First-principles data

crystal	symmetry	functional	result
Ba2Zn3Al4Ge	P-4m2	r²SCAN	electric field gradient Vzz at Ba -4.24 ×10²¹ V/m²; quadrupole asymmetry parameter for barium 0.44; absolute value of the nuclear quadrupole coupling constant of barium 24.2 MHz; highest zero-field quadrupole resonance frequency of the Ba nuclei 12.5 MHz; electric field gradient Vzz at Ge -8.23 ×10²¹ V/m²; quadrupole asymmetry parameter for germanium 0.00
Ba2LaPtO6	Fm-3m	r²SCAN	electric field gradient Vzz at Ba 0.00 ×10²¹ V/m²; electric field gradient Vzz at La 0.00 ×10²¹ V/m²; electric field gradient Vzz at Pt 0.00 ×10²¹ V/m²; electric field gradient Vzz at O 8.68 ×10²¹ V/m²; quadrupole asymmetry parameter for oxygen 0.00; absolute value of the nuclear quadrupole coupling constant of oxygen 5.37 MHz
Ca2 Ge2 Ir1 Rh1	#72	r²SCAN	electric field gradient Vzz at Ca -1.02 ×10²¹ V/m²; quadrupole asymmetry parameter for calcium 0.03; absolute value of the nuclear quadrupole coupling constant of calcium 1.01 MHz; highest zero-field quadrupole resonance frequency of the Ca nuclei 0.216 MHz
Al1 Hf1 Ni2	#194	r²SCAN	electric field gradient Vzz at Ni -3.26 ×10²¹ V/m²; quadrupole asymmetry parameter for nickel 0.00; absolute value of the nuclear quadrupole coupling constant of nickel 12.8 MHz; highest zero-field quadrupole resonance frequency of the Ni nuclei 6.39 MHz; electric field gradient Vzz at Hf -17.6 ×10²¹ V/m²; quadrupole asymmetry parameter for hafnium 0.00
ScGaTe3	Pnma	r2SCAN+rVV10	electric field gradient Vzz at Sc 1.05 ×10²¹ V/m²; quadrupole asymmetry parameter for scandium 0.97; absolute value of the nuclear quadrupole coupling constant of scandium 5.57 MHz; highest zero-field quadrupole resonance frequency of the Sc nuclei 1.07 MHz; electric field gradient Vzz at Ga -2.02 ×10²¹ V/m²; quadrupole asymmetry parameter for gallium 0.01
Li8TcO6	R-3	r²SCAN	electric field gradient Vzz at Tc -1.09 ×10²¹ V/m²; quadrupole asymmetry parameter for technetium 0.04; absolute value of the nuclear quadrupole coupling constant of technetium 3.40 MHz; highest zero-field quadrupole resonance frequency of the Tc nuclei 0.567 MHz; electric field gradient Vzz at O 4.74 ×10²¹ V/m²; quadrupole asymmetry parameter for oxygen 0.21
Ag1 Ca1 Cl4 Li1	#74	r²SCAN	electric field gradient Vzz at Li 0.044 ×10²¹ V/m²; quadrupole asymmetry parameter for lithium 0.01; absolute value of the nuclear quadrupole coupling constant of lithium 0.042 MHz; highest zero-field quadrupole resonance frequency of the Li nuclei 0.021 MHz; electric field gradient Vzz at Ag -5.82 ×10²¹ V/m²; quadrupole asymmetry parameter for silver 0.53
MnCoB2	Pmn21	r²SCAN	electric field gradient Vzz at Mn -3.43 ×10²¹ V/m²; quadrupole asymmetry parameter for manganese 0.78; absolute value of the nuclear quadrupole coupling constant of manganese 27.4 MHz; highest zero-field quadrupole resonance frequency of the Mn nuclei 7.51 MHz; electric field gradient Vzz at Co 3.03 ×10²¹ V/m²; quadrupole asymmetry parameter for cobalt 0.47
Sr2MgCu2	Immm	r²SCAN	electric field gradient Vzz at Sr 2.66 ×10²¹ V/m²; quadrupole asymmetry parameter for strontium 0.12; absolute value of the nuclear quadrupole coupling constant of strontium 19.7 MHz; highest zero-field quadrupole resonance frequency of the Sr nuclei 3.27 MHz; electric field gradient Vzz at Mg 1.05 ×10²¹ V/m²; quadrupole asymmetry parameter for magnesium 0.68
Mn1 O6 Pd1 Te1	#163	r2SCAN+U	electric field gradient Vzz at Mn -0.94 ×10²¹ V/m²; quadrupole asymmetry parameter for manganese 0.04; absolute value of the nuclear quadrupole coupling constant of manganese 7.51 MHz; highest zero-field quadrupole resonance frequency of the Mn nuclei 2.25 MHz; electric field gradient Vzz at Te 5.44 ×10²¹ V/m²; quadrupole asymmetry parameter for tellurium 0.02
Mo1 O4 V1 Zn1	#15	r2SCAN+U	electric field gradient Vzz at Zn 1.16 ×10²¹ V/m²; quadrupole asymmetry parameter for zinc 0.32; absolute value of the nuclear quadrupole coupling constant of zinc 3.41 MHz; highest zero-field quadrupole resonance frequency of the Zn nuclei 1.00 MHz; electric field gradient Vzz at V -7.41 ×10²¹ V/m²; quadrupole asymmetry parameter for vanadium 0.38
Al4 Gd3 O12 Y1	#6	r²SCAN	electric field gradient Vzz at Y -6.75 ×10²¹ V/m²; quadrupole asymmetry parameter for yttrium 0.30